Computed values

r2SCAN+rVV10 run on AgLu4C2I (P-6m2) finished: unit cell volume = 159.2 Å³, number of atoms in the cell = 8
r2SCAN+rVV10 run on VNaSi2O6 (C2/c) finished: unit cell volume = 422.0 Å³, number of atoms in the cell = 40
r2SCAN meta-GGA run on Nb2RhPd6 (C2/m) finished: unit cell volume (18 atoms) = 274.1 Å³
r2SCAN meta-GGA run on Fe10Si3Te3 (P21/m) finished: unit cell volume (32 atoms) = 541.1 Å³
LAK run on SnHfO4 (P-4m2) finished: unit cell volume (6 atoms) = 68.81 Å³
r2SCAN meta-GGA run on IrVHf (Cmcm) finished: unit cell volume = 387.4 Å³, number of formula units Z = 8, volume per atom = 16.14 Å³
PBEsol+D3(BJ) run on Ga2Mg2S2Se3 (P-3m1) finished: unit cell volume (Z = 1) = 189.9 Å³
optB88-vdW run on rock-salt RbI (Fm-3m) finished: unit cell volume (Z = 4) = 395.3 Å³, volume per atom = 49.41 Å³
r2SCAN+rVV10 run on Sn2Ge3SeTe4 (Imm2) finished: unit cell volume = 566.6 Å³, number of formula units Z = 2
r2SCAN meta-GGA run on In4Si3P3N13 (P-43n) finished: unit cell volume (Z = 2) = 584.2 Å³
vdW-DF2 run on HgTe (mercury(II) telluride) (F-43m) finished: unit cell volume = 328.0 Å³, number of formula units Z = 4
r2SCANh run on MoTiZnO6 (P21212) finished: unit cell volume = 387.7 Å³, number of formula units Z = 4
SG4 run on Hg3MgS2Se2 (R3m) finished: unit cell volume (hexagonal axes) = 634.1 Å³, number of formula units Z = 3
r2SCAN meta-GGA run on Rh3SrSi2 (Imma) finished: unit cell volume (24 atoms) = 395.0 Å³
r2SCAN+rVV10 run on Bi3Te (Pmmn) finished: unit cell volume (Z = 2) = 268.2 Å³
r2SCAN meta-GGA run on monoclinic AlGaO3 (C2/m) finished: unit cell volume (20 atoms) = 196.8 Å³, volume per atom = 9.840 Å³
r2SCAN+rVV10 run on CaZn2P2 (P-3m1) finished: unit cell volume (Z = 1) = 93.95 Å³, volume per atom = 18.79 Å³
r2SCAN meta-GGA run on Hg3AgCsO4 (P-42m) finished: unit cell volume = 398.7 Å³, number of atoms in the cell = 18
GGA-PBEsol run on Ca2SrBaO2Se2 (P3m1) finished: unit cell volume = 203.5 Å³, number of formula units Z = 1
r2SCAN+U+rVV10 run on SnMnNa2Cl6 (R3) finished: unit cell volume (hexagonal axes) = 747.9 Å³, number of formula units Z = 3
r2SCAN meta-GGA run on Zn2RuTi3 (P4/mmm) finished: unit cell volume (6 atoms) = 89.82 Å³
r2SCAN+rVV10 run on ScCuOS (R-3m) finished: unit cell volume (hexagonal axes) = 323.4 Å³, number of formula units Z = 6
rev-vdW-DF2 run on YInSe3 (P3m1) finished: unit cell volume (Z = 1) = 144.1 Å³
rev-vdW-DF2 run on spinel mercury chromium selenide finished: unit cell volume (56 atoms) = 1266 Å³
SevenNet-l3i5 (machine-learned potential) run on Li2MgCoN2 (R3m) (remark: not the ground state) finished: unit cell volume (hexagonal axes) = 173.8 Å³, number of atoms in the cell = 18
PET-MAD-S 1.6 (machine-learned potential) run on Ta4C3N (Fmm2) finished: unit cell volume (Z = 4) = 361.7 Å³
Stillinger-Weber (force field) run on Cd5S2Te3 (I-4m2) finished: unit cell volume = 602.0 Å³, number of formula units Z = 2, volume per atom = 30.10 Å³
r2SCAN meta-GGA run on Ag5La (P6/mmm) finished: unit cell volume = 127.4 Å³, number of atoms in the cell = 6, volume per atom = 21.23 Å³
optB86b-vdW run on AuAg3CsRbP2 (Cm) finished: unit cell volume = 508.9 Å³, number of formula units Z = 2
r2SCAN meta-GGA run on GaPtBiO6 (P-31c) finished: unit cell volume = 207.0 Å³, number of atoms in the cell = 18
rev-vdW-DF2 run on Ge3NO4F3 (R3) finished: unit cell volume (hexagonal axes) = 548.2 Å³, number of atoms in the cell = 33
r2SCAN meta-GGA run on Mo2Co3Si (P63/mmc) finished: unit cell volume (Z = 2) = 142.9 Å³, volume per atom = 11.91 Å³